Computed values

PET-OMat-S (machine-learned potential) gives V3Mn (P4/mmm) a lowest optical phonon at the zone centre (negative if imaginary) of 174.2 cm⁻¹. r2SCAN meta-GGA gives cubic CaMgZnAl (F-43m, No. 216) (under an applied pressure of 3 GPa) a lowest optical phonon at the zone centre (negative if imaginary) of 127.1 cm⁻¹.